Calculations on Cu2OF2 (space group C2/c) with harmonic phonons (r²SCAN, with PBEsol's Born charges) yield a band-edge frequency ratio f_upper/f_lower of the first phononic bandgap calculated with r2SCAN (1 if no gap exists) of 1, a zero-point energy (ZPE) calculated with r2SCAN of 54.7 meV atom⁻¹, a lattice vibrational entropy (r2SCAN, T = 298 K) of 114.5 J/(mol K) and a constant-volume heat capacity at 298 K (r2SCAN, harmonic approximation) of 103.0 J/(mol K).
With r²SCAN+rVV10, harmonic, we obtain for SiP2 (space group Pnma) a band-edge frequency ratio f_upper/f_lower of the first phononic bandgap calculated with r2SCAN (1 if no gap exists) of 1.13, a zero-point energy (ZPE) calculated with r2SCAN of 56.2 meV atom⁻¹, a lattice vibrational entropy (r2SCAN, T = 298 K) of 60.0 J/(mol K) and a constant-volume heat capacity at 298 K (r2SCAN, harmonic approximation) of 62.1 J/(mol K).
With r²SCAN, harmonic, we obtain for ScPtZn (space group Cmcm) a band-edge frequency ratio f_upper/f_lower of the first phononic bandgap calculated with r2SCAN (1 if no gap exists) of 1.14, a zero-point energy (ZPE) calculated with r2SCAN of 27.8 meV atom⁻¹ and a lattice vibrational entropy (r2SCAN, T = 298 K) of 108.3 J/(mol K).
With r²SCAN, harmonic, we obtain for LiCuS (space group F-43m) a band-edge frequency ratio f_upper/f_lower of the first phononic bandgap calculated with r2SCAN (1 if no gap exists) of 1.4, a zero-point energy (ZPE) calculated with r2SCAN of 43.7 meV atom⁻¹, a lattice vibrational entropy (r2SCAN, T = 298 K) of 83.4 J/(mol K) and a constant-volume heat capacity at 298 K (r2SCAN, harmonic approximation) of 65.7 J/(mol K).
Calculations on AcSBr (space group R-3m) with r²SCAN+rVV10, harmonic yield a band-edge frequency ratio f_upper/f_lower of the first phononic bandgap calculated with r2SCAN (1 if no gap exists) of 1.37, a zero-point energy (ZPE) calculated with r2SCAN of 24.9 meV atom⁻¹ and a lattice vibrational entropy (r2SCAN, T = 298 K) of 121.5 J/(mol K).
With r²SCAN, harmonic, we obtain for Sc3BN (space group P3m1) a band-edge frequency ratio f_upper/f_lower of the first phononic bandgap calculated with r2SCAN (1 if no gap exists) of 1.06, a zero-point energy (ZPE) calculated with r2SCAN of 57.8 meV atom⁻¹ and a lattice vibrational entropy (r2SCAN, T = 298 K) of 98.5 J/(mol K).
With harmonic phonons (r²SCAN+rVV10, with PBE+U's Born charges), we obtain for CsCoO2 (space group Cmcm) a band-edge frequency ratio f_upper/f_lower of the first phononic bandgap calculated with r2SCAN (1 if no gap exists) of 1.13, a zero-point energy (ZPE) calculated with r2SCAN of 55.7 meV atom⁻¹, a lattice vibrational entropy (r2SCAN, T = 298 K) of 118.4 J/(mol K) and a constant-volume heat capacity at 298 K (r2SCAN, harmonic approximation) of 79.6 J/(mol K).
Calculations on Mg3Sb (space group Pm-3m) with r²SCAN, harmonic yield a band-edge frequency ratio f_upper/f_lower of the first phononic bandgap calculated with r2SCAN (1 if no gap exists) of 1, a zero-point energy (ZPE) calculated with r2SCAN of 28.2 meV atom⁻¹ and a lattice vibrational entropy (r2SCAN, T = 298 K) of 142.8 J/(mol K).
With r²SCAN, harmonic, we obtain for SrHgSeS (space group Cm) (element: Sr) a band-edge frequency ratio f_upper/f_lower of the first phononic bandgap calculated with r2SCAN (1 if no gap exists) of 1.06, a zero-point energy (ZPE) calculated with r2SCAN of 24.0 meV atom⁻¹, a lattice vibrational entropy (r2SCAN, T = 298 K) of 176.0 J/(mol K), a constant-volume heat capacity at 298 K (r2SCAN, harmonic approximation) of 95.2 J/(mol K) and a strontium phonon band centre ωav (r2SCAN) of 110 1/cm.
With r²SCAN, harmonic, we obtain for BaLaAl2O6 (space group P4/mmm) a band-edge frequency ratio f_upper/f_lower of the first phononic bandgap calculated with r2SCAN (1 if no gap exists) of 1.09, a zero-point energy (ZPE) calculated with r2SCAN of 62.1 meV atom⁻¹ and a lattice vibrational entropy (r2SCAN, T = 298 K) of 194 J/(mol K).
With r²SCAN, harmonic, we obtain for LiCa2Zn (space group Fm-3m) a band-edge frequency ratio f_upper/f_lower of the first phononic bandgap calculated with r2SCAN (1 if no gap exists) of 1.4, a zero-point energy (ZPE) calculated with r2SCAN of 27.2 meV atom⁻¹ and a lattice vibrational entropy (r2SCAN, T = 298 K) of 150.8 J/(mol K).
Calculations on NbFeSb half-Heusler (element: Sb) with r²SCAN, harmonic yield a band-edge frequency ratio f_upper/f_lower of the first phononic bandgap calculated with r2SCAN (1 if no gap exists) of 1, a zero-point energy (ZPE) calculated with r2SCAN of 38.2 meV atom⁻¹, a lattice vibrational entropy (r2SCAN, T = 298 K) of 84.0 J/(mol K), a constant-volume heat capacity at 298 K (r2SCAN, harmonic approximation) of 68.4 J/(mol K), an antimony phonon band centre ωav (r2SCAN) of 168 1/cm and a single-axis r.m.s. atomic displacement √⟨u²⟩ of Sb at T = 298 K (r2SCAN meta-GGA) of 0.059 Å.